{"formula": "SrSi2O5", "sg": "#2", "xc": "r2SCAN+rVV10", "cell volume per atom [Å³ per atom]": 11}